Ba4SbP (Cmcm) was studied in r2SCAN meta-GGA (remark: doubtful: the cell and its end members may not have kept one structure), where its mixing enthalpy with respect to I4/mmm Ba2Sb and I4/mmm Ba2P equals 27.23 meV/atom.